DFT results

Within DFT (r2SCAN), tetragonal YLa₂Mg (space group P4mm) (remark: without LO-TO splitting) is found to have a highest phonon wavenumber at q = 0 (without LO–TO splitting) of 207 cm⁻¹.
Within r2SCAN with HSE06 band edges, Nb on the Ti site in cubic TiMg₆O₈ (space group Fm3̄m) (remark: further charges may be stable) is found to have a zero-phonon line for hole capture in charge state 0 of 4.33 eV, a lattice relaxation energy for hole capture by the 0 charge state of 1.05 eV, an avg. phonon energy (h⁺ capture at q = 0) of 79 meV, a Huang–Rhys factor S (lower bound, hole capture, q = 0) of 13.2 and a PL band maximum ħω_max for radiative capture of a VBM hole in charge state 0 of 3.28 eV.